{"compound": "O6 Pd1 Sr2 Ti1", "space_group": "Fm3̄m", "method": "r2SCAN meta-GGA", "me* [m0]": 0.38}
{"compound": "Hf2 O5 S2 Y2", "space_group": "I4/mmm", "method": "r2SCAN meta-GGA", "me* [m0]": 0.60}
{"compound": "SiGe3N4O2", "space_group": "P1", "method": "DFT (PBEsol)", "me* [m0]": 0.37}
{"compound": "Mg2SiO4", "space_group": "Cmc21", "method": "DFT (PBEsol)", "me* [m0]": 0.37}
{"compound": "C9H12BrNO3S", "space_group": "P-1", "method": "r²SCAN+rVV10", "me* [m0]": 8.50}
{"compound": "ordered Al₀.₅Ga₀.₅GeS₃", "space_group": "P312", "method": "PBEsol+D3(BJ)", "me* [m0]": 0.23}
{"compound": "C₆H₂Br₂N₂O", "space_group": "P2₁2₁2₁", "system": "at p = 2 GPa", "method": "BLYP+D3(BJ)", "me* [m0]": 3.68}
{"compound": "Ba1 Se4 Si1 Sr1", "space_group": "P2₁/m", "method": "r²SCAN+rVV10", "me* [m0]": 0.57}
{"compound": "F1 Na3 Se1", "space_group": "Pm3̄m", "method": "r2SCAN meta-GGA", "me* [m0]": 0.30}
{"compound": "Bi1 O6 Sr2 V1", "space_group": "Cmc2₁", "method": "r2SCAN meta-GGA", "me* [m0]": 13.00}
{"compound": "F1 N1 Ra2", "space_group": "R3̄m", "method": "r²SCAN+rVV10", "me* [m0]": 0.54}
{"compound": "Na3PaPu3Te8", "space_group": "R-3m", "method": "r²SCAN+rVV10", "me* [m0]": 31.00}